Simulation summary

Task: estimate the DFT-r2SCAN result for TiNbCu2Si4 [P4mm].
Answer: states at the Fermi level 0.18 per eV per atom

Q: What does DFT-r2SCAN give for orthorhombic Ti<sub>3</sub>Nb<sub>2</sub>Pt [Cmmm, No. 65]?
A: The states at the Fermi level is 1.06 per eV per atom.

Q: What does r2SCAN+rVV10 give for rhombohedral TaSe<sub>2</sub> [R-3m, No. 166]?
A: The states at the Fermi level is 0.54 per eV per atom.

Q: What does DFT-r2SCAN give for monoclinic Ti<sub>4</sub>N<sub>3</sub> [C2/m, No. 12]?
A: The states at the Fermi level is 0.38 per eV per atom.

Task: estimate the DFT-r2SCAN result for monoclinic LaMg<sub>3</sub>Co [P2<sub>1</sub>/m, No. 11].
Answer: states at the Fermi level 0.49 per eV per atom

Task: estimate the r2SCAN+rVV10 result for monoclinic TiH<sub>2</sub>Te<sub>2</sub> [C2/m, No. 12].
Answer: states at the Fermi level 0.27 per eV per atom

Q: What does DFT-r2SCAN give for Hf3Zr3FeSn2 [P-62m]?
A: The states at the Fermi level is 0.76 per eV per atom.

Task: estimate the DFT-r2SCAN result for orthorhombic BaCuSn<sub>2</sub> [Cmcm, No. 63].
Answer: states at the Fermi level 0.44 per eV per atom

Task: estimate the DFT-r2SCAN result for hexagonal Pt<sub>2</sub>Ge<sub>3</sub> [P6<sub>3</sub>/mmc, No. 194].
Answer: states at the Fermi level 0.33 per eV per atom

Q: What does DFT-r2SCAN give for La2Pt6CuB [R-3m, rhombohedral]?
A: The states at the Fermi level is 0.32 per eV per atom.

Q: What does r2SCAN+rVV10 give for monoclinic Ba<sub>3</sub>Mg<sub>2</sub>Sb<sub>4</sub> [C2/m, No. 12]?
A: The states at the Fermi level is 0.096 per eV per atom.

Q: What does DFT-r2SCAN give for monoclinic PuFe<sub>2</sub>Si<sub>2</sub> [C2/m, No. 12]?
A: The states at the Fermi level is 0.82 per eV per atom.

Task: estimate the DFT-r2SCAN result for orthorhombic Y<sub>6</sub>MgAl<sub>5</sub> [Cmmm, No. 65].
Answer: states at the Fermi level 0.36 per eV per atom

Q: What does DFT-r2SCAN give for orthorhombic Ti<sub>3</sub>Ni<sub>2</sub> [Pmmm, No. 47]?
A: The states at the Fermi level is 0.97 per eV per atom.

Task: estimate the DFT-r2SCAN result for trigonal Ir<sub>2</sub>Pt [P-3m1, No. 164].
Answer: states at the Fermi level 1.11 per eV per atom

Task: estimate the DFT-r2SCAN result for orthorhombic MnPd<sub>2</sub>Cu<sub>5</sub> [Pbam, No. 55].
Answer: states at the Fermi level 0.26 per eV per atom

Task: estimate the DFT-r2SCAN result for orthorhombic CrRh<sub>4</sub>Zn<sub>3</sub> [Pmmm, No. 47].
Answer: states at the Fermi level 0.56 per eV per atom

Q: What does DFT-r2SCAN give for hexagonal Sc<sub>3</sub>AuAl<sub>3</sub>Si<sub>2</sub> [P-62m, No. 189]?
A: The states at the Fermi level is 0.55 per eV per atom.

Q: What does DFT-r2SCAN give for triclinic Mn<sub>4</sub>Ga<sub>11</sub> [P-1, No. 2]?
A: The states at the Fermi level is 0.34 per eV per atom.

Task: estimate the DFT-r2SCAN result for tetragonal CrPd<sub>3</sub>Au<sub>12</sub> [P4/mmm, No. 123].
Answer: states at the Fermi level 0.36 per eV per atom

Task: estimate the DFT-r2SCAN result for rhombohedral HfTi<sub>2</sub>Fe<sub>9</sub> [R-3m, No. 166].
Answer: states at the Fermi level 0.37 per eV per atom

Q: What does r2SCAN+rVV10 give for orthorhombic Y<sub>4</sub>AgTe<sub>3</sub> [Cmmm, No. 65]?
A: The states at the Fermi level is 0.67 per eV per atom.

Q: What does DFT-r2SCAN give for hexagonal Zr<sub>3</sub>PdAu<sub>2</sub>Al<sub>3</sub> [P-62m, No. 189]?
A: The states at the Fermi level is 0.31 per eV per atom.

Q: What does DFT-r2SCAN give for trigonal Sc<sub>4</sub>CBi<sub>2</sub>N [P-3m1, No. 164]?
A: The states at the Fermi level is 0.46 per eV per atom.